ScNb3P6O24 [No. 146]
functional: r2SCAN meta-GGA
effective e_33 along the optimum direction: 0.09 C m⁻²
maximum longitudinal piezoelectric strain coefficient: 1.9 pC/N
largest shear component of the piezoelectric strain tensor: 2.6 pC/N
absolute value of the hydrostatic piezoelectric charge coefficient: 0.1 pC/N
longitudinal g_max: 20.1 mV m/N
highest electromechanical coupling constant K² (thickness mode): 0.1 %

Y2GeMoO8 [No. 82]
functional: r2SCAN meta-GGA
effective e_33 along the optimum direction: 1.52 C m⁻²
absolute value of the hydrostatic piezoelectric charge coefficient: 0.0 pC/N
highest electromechanical coupling constant K² (thickness mode): 8.3 %
maximum thickness-shear electromechanical coupling coefficient k²: 46.7 %
maximum effective transverse piezoelectric coefficient e_31,f: 3.11 C m⁻²
highest figure of merit for piezoelectric energy harvesting: 51.8 GPa

Co3Sb4O6F6 [No. 146]
functional: r²SCAN+U and HSE06
effective e_33 along the optimum direction: 0.62 C m⁻²
maximum longitudinal piezoelectric strain coefficient: 12.7 pC/N
largest shear component of the piezoelectric strain tensor: 22.8 pC/N
absolute value of the hydrostatic piezoelectric charge coefficient: 0.5 pC/N
longitudinal g_max: 111 mV m/N
highest electromechanical coupling constant K² (thickness mode): 3.5 %

AlGa4Sb5 [No. 160]
functional: r²SCAN+rVV10 and r²SCAN
effective e_33 along the optimum direction: 0.22 C m⁻²
maximum longitudinal piezoelectric strain coefficient: 2.6 pC/N
largest shear component of the piezoelectric strain tensor: 4.5 pC/N
absolute value of the hydrostatic piezoelectric charge coefficient: 0.0 pC/N
longitudinal g_max: 18.9 mV m/N
highest electromechanical coupling constant K² (thickness mode): 0.3 %

β-mercury tetraborate
functional: r2SCAN meta-GGA
effective e_33 along the optimum direction: 1.34 C m⁻²
maximum longitudinal piezoelectric strain coefficient: 6.0 pC/N
largest shear component of the piezoelectric strain tensor: 11.2 pC/N
absolute value of the hydrostatic piezoelectric charge coefficient: 8.1 pC/N
longitudinal g_max: 50.3 mV m/N
highest electromechanical coupling constant K² (thickness mode): 5.4 %

PtEu2BaO5 [No. 117]
functional: PBEsol+U
effective e_33 along the optimum direction: 0.00 C m⁻²
maximum longitudinal piezoelectric strain coefficient: 0.0 pC/N
largest shear component of the piezoelectric strain tensor: 0.0 pC/N
absolute value of the hydrostatic piezoelectric charge coefficient: 0.0 pC/N
longitudinal g_max: 0.0 mV m/N
highest electromechanical coupling constant K² (thickness mode): 0.0 %

Mg3TeSe2 [No. 9]
functional: r²SCAN+rVV10 and r²SCAN
effective e_33 along the optimum direction: 0.25 C m⁻²
maximum longitudinal piezoelectric strain coefficient: 5.3 pC/N
largest shear component of the piezoelectric strain tensor: 9.3 pC/N
absolute value of the hydrostatic piezoelectric charge coefficient: 0.1 pC/N
longitudinal g_max: 84.3 mV m/N
highest electromechanical coupling constant K² (thickness mode): 1.3 %

CuMg2TeO6 [P1]
functional: r²SCAN and HSE06
effective e_33 along the optimum direction: 1.15 C m⁻²
maximum longitudinal piezoelectric strain coefficient: 15.8 pC/N
largest shear component of the piezoelectric strain tensor: 22.7 pC/N
absolute value of the hydrostatic piezoelectric charge coefficient: 6.2 pC/N
longitudinal g_max: 135 mV m/N
highest electromechanical coupling constant K² (thickness mode): 8.7 %

SnNiZnF6 [No. 149]
functional: r²SCAN+U and HSE06
effective e_33 along the optimum direction: 0.30 C m⁻²
maximum longitudinal piezoelectric strain coefficient: 9.3 pC/N
largest shear component of the piezoelectric strain tensor: 20.8 pC/N
absolute value of the hydrostatic piezoelectric charge coefficient: 0.0 pC/N
longitudinal g_max: 59.4 mV m/N
highest electromechanical coupling constant K² (thickness mode): 0.5 %

Zn2SrBaO2Te2 [No. 156]
functional: r2SCAN meta-GGA
effective e_33 along the optimum direction: 0.33 C m⁻²
maximum longitudinal piezoelectric strain coefficient: 6.1 pC/N
largest shear component of the piezoelectric strain tensor: 13.8 pC/N
absolute value of the hydrostatic piezoelectric charge coefficient: 2.8 pC/N
longitudinal g_max: 60.7 mV m/N
highest electromechanical coupling constant K² (thickness mode): 1.4 %

HgCd3Te4 [P-43m]
functional: r²SCAN+rVV10 and r²SCAN
effective e_33 along the optimum direction: 0.11 C m⁻²
maximum longitudinal piezoelectric strain coefficient: 2.8 pC/N
largest shear component of the piezoelectric strain tensor: 4.8 pC/N
absolute value of the hydrostatic piezoelectric charge coefficient: 0.0 pC/N
longitudinal g_max: 23.5 mV m/N
highest electromechanical coupling constant K² (thickness mode): 0.1 %

RuY3O7 [No. 38]
functional: r²SCAN and HSE06
effective e_33 along the optimum direction: 3.28 C m⁻²
maximum longitudinal piezoelectric strain coefficient: 31.9 pC/N
largest shear component of the piezoelectric strain tensor: 32.5 pC/N
absolute value of the hydrostatic piezoelectric charge coefficient: 19.0 pC/N
longitudinal g_max: 79.1 mV m/N
highest electromechanical coupling constant K² (thickness mode): 21.3 %

Ga5As3S3 [No. 25]
functional: r2SCAN meta-GGA
effective e_33 along the optimum direction: 0.30 C m⁻²
maximum longitudinal piezoelectric strain coefficient: 3.3 pC/N
largest shear component of the piezoelectric strain tensor: 7.1 pC/N
absolute value of the hydrostatic piezoelectric charge coefficient: 0.6 pC/N
longitudinal g_max: 30.4 mV m/N
highest electromechanical coupling constant K² (thickness mode): 0.7 %

MnTe [F-43m]
functional: r²SCAN+rVV10 and PBEsol+U
effective e_33 along the optimum direction: 0.03 C m⁻²
maximum longitudinal piezoelectric strain coefficient: 1.1 pC/N
largest shear component of the piezoelectric strain tensor: 1.9 pC/N
absolute value of the hydrostatic piezoelectric charge coefficient: 0.0 pC/N
longitudinal g_max: 14.1 mV m/N
highest electromechanical coupling constant K² (thickness mode): 0.0 %

ZnInAsSe [R3m]
functional: r²SCAN+rVV10 and r²SCAN
effective e_33 along the optimum direction: 0.07 C m⁻²
maximum longitudinal piezoelectric strain coefficient: 0.8 pC/N
largest shear component of the piezoelectric strain tensor: 1.5 pC/N
absolute value of the hydrostatic piezoelectric charge coefficient: 0.7 pC/N
longitudinal g_max: 7.3 mV m/N
highest electromechanical coupling constant K² (thickness mode): 0.0 %

HP-bismuth(III) oxide
functional: r2SCAN meta-GGA
effective e_33 along the optimum direction: 1.44 C m⁻²
maximum longitudinal piezoelectric strain coefficient: 21.1 pC/N
largest shear component of the piezoelectric strain tensor: 39.9 pC/N
absolute value of the hydrostatic piezoelectric charge coefficient: 1.0 pC/N
longitudinal g_max: 53.7 mV m/N
highest electromechanical coupling constant K² (thickness mode): 5.7 %

MoGaMnO6 [No. 102]
functional: r²SCAN+U and HSE06
effective e_33 along the optimum direction: 0.28 C m⁻²
maximum longitudinal piezoelectric strain coefficient: 0.9 pC/N
largest shear component of the piezoelectric strain tensor: 2.2 pC/N
absolute value of the hydrostatic piezoelectric charge coefficient: 0.5 pC/N
longitudinal g_max: 3.9 mV m/N
highest electromechanical coupling constant K² (thickness mode): 0.1 %

Ba7Cl2F12 [No. 174]
functional: r2SCAN meta-GGA
effective e_33 along the optimum direction: 0.19 C m⁻²
maximum longitudinal piezoelectric strain coefficient: 3.9 pC/N
largest shear component of the piezoelectric strain tensor: 7.7 pC/N
absolute value of the hydrostatic piezoelectric charge coefficient: 0.0 pC/N
longitudinal g_max: 45.8 mV m/N
highest electromechanical coupling constant K² (thickness mode): 0.4 %

Co2PdRhO6 [R3]
functional: r²SCAN+U and HSE06
effective e_33 along the optimum direction: 0.51 C m⁻²
maximum longitudinal piezoelectric strain coefficient: 2.4 pC/N
largest shear component of the piezoelectric strain tensor: 4.2 pC/N
absolute value of the hydrostatic piezoelectric charge coefficient: 0.4 pC/N
longitudinal g_max: 20.6 mV m/N
highest electromechanical coupling constant K² (thickness mode): 0.6 %

AlMg2CuSe4 [No. 121]
functional: r2SCAN meta-GGA
effective e_33 along the optimum direction: 0.20 C m⁻²
maximum longitudinal piezoelectric strain coefficient: 3.4 pC/N
largest shear component of the piezoelectric strain tensor: 7.2 pC/N
absolute value of the hydrostatic piezoelectric charge coefficient: 0.0 pC/N
longitudinal g_max: 49.8 mV m/N
highest electromechanical coupling constant K² (thickness mode): 0.6 %

HgMg3S4 [No. 31]
functional: r2SCAN meta-GGA
effective e_33 along the optimum direction: 0.50 C m⁻²
maximum longitudinal piezoelectric strain coefficient: 9.9 pC/N
largest shear component of the piezoelectric strain tensor: 14.7 pC/N
absolute value of the hydrostatic piezoelectric charge coefficient: 0.3 pC/N
longitudinal g_max: 116 mV m/N
highest electromechanical coupling constant K² (thickness mode): 3.4 %

Ga2MnMgO6 [No. 146]
functional: r²SCAN+U and HSE06
effective e_33 along the optimum direction: 0.62 C m⁻²
maximum longitudinal piezoelectric strain coefficient: 2.9 pC/N
largest shear component of the piezoelectric strain tensor: 5.3 pC/N
absolute value of the hydrostatic piezoelectric charge coefficient: 1.0 pC/N
longitudinal g_max: 26.3 mV m/N
highest electromechanical coupling constant K² (thickness mode): 1.0 %

ZnBe3O4 [I-42m]
functional: r2SCAN meta-GGA
effective e_33 along the optimum direction: 0.31 C m⁻²
maximum longitudinal piezoelectric strain coefficient: 1.0 pC/N
largest shear component of the piezoelectric strain tensor: 1.9 pC/N
absolute value of the hydrostatic piezoelectric charge coefficient: 0.0 pC/N
longitudinal g_max: 13.9 mV m/N
highest electromechanical coupling constant K² (thickness mode): 0.3 %

HfPtMnO6 [No. 102]
functional: r²SCAN+U and HSE06
effective e_33 along the optimum direction: 0.58 C m⁻²
maximum longitudinal piezoelectric strain coefficient: 2.0 pC/N
largest shear component of the piezoelectric strain tensor: 2.5 pC/N
absolute value of the hydrostatic piezoelectric charge coefficient: 0.4 pC/N
longitudinal g_max: 13.1 mV m/N
highest electromechanical coupling constant K² (thickness mode): 0.5 %

SrBiO2(NO3) [Cm]
functional: r2SCAN meta-GGA
effective e_33 along the optimum direction: 0.21 C m⁻²
maximum longitudinal piezoelectric strain coefficient: 2.2 pC/N
largest shear component of the piezoelectric strain tensor: 4.2 pC/N
absolute value of the hydrostatic piezoelectric charge coefficient: 2.3 pC/N
longitudinal g_max: 24.8 mV m/N
highest electromechanical coupling constant K² (thickness mode): 0.6 %

BaAlSi4O3N5 [Cmc21]
functional: r2SCAN meta-GGA
effective e_33 along the optimum direction: 0.66 C m⁻²
maximum longitudinal piezoelectric strain coefficient: 3.4 pC/N
largest shear component of the piezoelectric strain tensor: 8.4 pC/N
absolute value of the hydrostatic piezoelectric charge coefficient: 0.2 pC/N
longitudinal g_max: 21.3 mV m/N
highest electromechanical coupling constant K² (thickness mode): 0.9 %

FeBi3O7 [No. 4]
functional: r²SCAN+U and PBEsol+U
effective e_33 along the optimum direction: 1.29 C m⁻²
maximum longitudinal piezoelectric strain coefficient: 8.0 pC/N
largest shear component of the piezoelectric strain tensor: 7.9 pC/N
absolute value of the hydrostatic piezoelectric charge coefficient: 7.2 pC/N
longitudinal g_max: 22.7 mV m/N
highest electromechanical coupling constant K² (thickness mode): 2.7 %

Ru3Zr2Sb2 [No. 160]
functional: r2SCAN meta-GGA
effective e_33 along the optimum direction: 0.36 C m⁻²
maximum longitudinal piezoelectric strain coefficient: 2.2 pC/N
largest shear component of the piezoelectric strain tensor: 4.3 pC/N
absolute value of the hydrostatic piezoelectric charge coefficient: 0.4 pC/N
longitudinal g_max: 5.4 mV m/N
highest electromechanical coupling constant K² (thickness mode): 0.1 %

WSe2 [P63mc]
functional: r²SCAN+rVV10 and r²SCAN
effective e_33 along the optimum direction: 0.04 C m⁻²
maximum longitudinal piezoelectric strain coefficient: 0.9 pC/N
largest shear component of the piezoelectric strain tensor: 1.1 pC/N
absolute value of the hydrostatic piezoelectric charge coefficient: 0.8 pC/N
longitudinal g_max: 17.0 mV m/N
highest electromechanical coupling constant K² (thickness mode): 0.1 %